DFT results

Sr5SeS4 in C2/m, temp. 300 K / r2SCAN+rVV10 / lattice heat conductivity: 7.7 W/m·K / lattice thermal conductivity κ_pure of isotopically pure material: 7.8 W/m·K / phonon thermal conductivity for a grain size of 100 nm: 4.5 W/m·K / phonon thermal diffusivity: 5.5 mm²/s / volumetric heat capacity at constant volume: 1.41 MJ/(m³ K) / heat-capacity-weighted anharmonic linewidth-to-frequency ratio in percent: 1.0
VB4O7 in Cmcm, at 300 K / r2SCAN+U / lattice heat conductivity: 31 W/m·K / lattice thermal conductivity κ_pure of isotopically pure material: 31 W/m·K / phonon thermal conductivity for a grain size of 100 nm: 15 W/m·K / phonon thermal diffusivity: 11 mm²/s / volumetric heat capacity at constant volume: 2.69 MJ/(m³ K) / heat-capacity-weighted anharmonic linewidth-to-frequency ratio in percent: 0.70